First-principles data

Q: What does r2SCAN give for AgPdRhO4 (#74)?
A: The vibrational entropy at 50 K is 12.6 J/(mol K), the vibrational entropy at 100 K is 38.5 J/(mol K), the vibrational entropy at 200 K is 91.0 J/(mol K), the vibrational entropy at 298 K is 138.6 J/(mol K), the vibrational entropy at 600 K is 243.6 J/(mol K) and the vibrational entropy at 1000 K is 329.0 J/(mol K).

Task: estimate the r2SCAN+U result for BiCoTeO6 (P-31c).
Answer: vibrational entropy at 50 K 13.5 J/(mol K), vibrational entropy at 100 K 44.1 J/(mol K), vibrational entropy at 200 K 108.9 J/(mol K), vibrational entropy at 298 K 167.4 J/(mol K), vibrational entropy at 600 K 298.8 J/(mol K) and vibrational entropy at 1000 K 406.8 J/(mol K)

Task: estimate the r2SCAN result for Ba3B6O11(OH)2 (#7).
Answer: vibrational entropy at 50 K 36 J/(mol K), vibrational entropy at 100 K 106 J/(mol K), vibrational entropy at 200 K 238 J/(mol K), vibrational entropy at 298 K 353 J/(mol K), vibrational entropy at 600 K 636 J/(mol K) and vibrational entropy at 1000 K 898 J/(mol K)

Task: estimate the r2SCAN+U+rVV10 result for Cs3FeBr5 (#140).
Answer: vibrational entropy at 50 K 127.8 J/(mol K), vibrational entropy at 100 K 249.3 J/(mol K), vibrational entropy at 200 K 392.4 J/(mol K), vibrational entropy at 298 K 478.8 J/(mol K), vibrational entropy at 600 K 634.5 J/(mol K) and vibrational entropy at 1000 K 748.8 J/(mol K)

Task: estimate the r2SCAN+U result for Sr2InMoO6 (#14).
Answer: vibrational entropy at 50 K 16 J/(mol K), vibrational entropy at 100 K 62 J/(mol K), vibrational entropy at 200 K 156 J/(mol K), vibrational entropy at 298 K 230 J/(mol K), vibrational entropy at 600 K 386 J/(mol K) and vibrational entropy at 1000 K 508 J/(mol K)

Task: estimate the r2SCAN+rVV10 result for C8H9F8N4NiSb (#129).
Answer: vibrational entropy at 50 K 56 J/(mol K), vibrational entropy at 100 K 146 J/(mol K), vibrational entropy at 200 K 310 J/(mol K), vibrational entropy at 298 K 443 J/(mol K), vibrational entropy at 600 K 766 J/(mol K) and vibrational entropy at 1000 K 1073 J/(mol K)

Task: estimate the r2SCAN result for Ca2AlGeP (P21/m).
Answer: vibrational entropy at 50 K 13.5 J/(mol K), vibrational entropy at 100 K 47.5 J/(mol K), vibrational entropy at 200 K 109.5 J/(mol K), vibrational entropy at 298 K 153.5 J/(mol K), vibrational entropy at 600 K 236.5 J/(mol K) and vibrational entropy at 1000 K 299.5 J/(mol K)

Task: estimate the r2SCAN+U result for Fe9O10 (#2).
Answer: vibrational entropy at 50 K 17 J/(mol K), vibrational entropy at 100 K 84 J/(mol K), vibrational entropy at 200 K 251 J/(mol K), vibrational entropy at 298 K 395 J/(mol K), vibrational entropy at 600 K 692 J/(mol K) and vibrational entropy at 1000 K 927 J/(mol K)

Task: estimate the r2SCAN result for half-Heusler LiAlSi.
Answer: vibrational entropy at 50 K 1.5 J/(mol K), vibrational entropy at 100 K 10.2 J/(mol K), vibrational entropy at 200 K 36.3 J/(mol K), vibrational entropy at 298 K 59.4 J/(mol K), vibrational entropy at 600 K 106.8 J/(mol K) and vibrational entropy at 1000 K 144.0 J/(mol K)

Q: What does r2SCAN give for Lu6Ge4O17 (#13)?
A: The vibrational entropy at 50 K is 46 J/(mol K), the vibrational entropy at 100 K is 159 J/(mol K), the vibrational entropy at 200 K is 381 J/(mol K), the vibrational entropy at 298 K is 567 J/(mol K), the vibrational entropy at 600 K is 967 J/(mol K) and the vibrational entropy at 1000 K is 1291 J/(mol K).

Q: What does r2SCAN give for BaSm2ZnO5 (#62)?
A: The vibrational entropy at 50 K is 20.7 J/(mol K), the vibrational entropy at 100 K is 68.4 J/(mol K), the vibrational entropy at 200 K is 160.2 J/(mol K), the vibrational entropy at 298 K is 231.3 J/(mol K), the vibrational entropy at 600 K is 374.4 J/(mol K) and the vibrational entropy at 1000 K is 486.0 J/(mol K).

Q: What does r2SCAN+U give for 3R-AgFeO2?
A: The vibrational entropy at 50 K is 8.8 J/(mol K), the vibrational entropy at 100 K is 27.2 J/(mol K), the vibrational entropy at 200 K is 63.2 J/(mol K), the vibrational entropy at 298 K is 92.8 J/(mol K), the vibrational entropy at 600 K is 154.8 J/(mol K) and the vibrational entropy at 1000 K is 204.0 J/(mol K).